DFT results

We ran r²SCAN+U+rVV10 on Hg2In3TiCl6 (C2/m, no. 12) and found that its E_above_hull is 75 meV/atom, its total DOS at the Fermi energy is 0.005 per eV per atom, its band value of the electronic specific heat coefficient is 0.14 mJ/(mol K²), its ρ is 4.82 g/cm^3 and its heat of formation with spin-orbit effects included is -1.037 eV per atom.

We ran r2SCAN on SrScMg4 (F-43m, no. 216) and found that its E_above_hull is 75 meV/atom, its E_coh is 2.11 eV per atom, its total DOS at the Fermi energy is 0.72 per eV per atom, its band value of the electronic specific heat coefficient is 10.20 mJ/(mol K²) and its ρ is 2.36 g/cm^3.

When YPtAu2 (Cmcm, no. 63) is calculated with r2SCAN, the E_above_hull is 78 meV/atom, the E_coh is 4.95 eV per atom, the total DOS at the Fermi energy is 0.32 per eV per atom, the band value of the electronic specific heat coefficient is 2.96 mJ/(mol K²), the ρ is 14.06 g/cm^3 and the heat of formation with spin-orbit effects included is -0.783 eV per atom.

When SrSbS3 (Pnma, no. 62) is calculated with r2SCAN, the E_above_hull is 68 meV/atom, the E_coh is 3.76 eV per atom, the total DOS at the Fermi energy is 0.25 per eV per atom, the band value of the electronic specific heat coefficient is 2.95 mJ/(mol K²), the ρ is 4.35 g/cm^3 and the heat of formation with spin-orbit effects included is -1.112 eV per atom.